Calculated properties

| Crystal | Space group | Theory | Unit cell volume (Z = 4) [Å³] |
|---|---|---|---|
| Ca$_{4}$NPTe | Cmcm, No. 63 | GGA-PBEsol | 656.9 |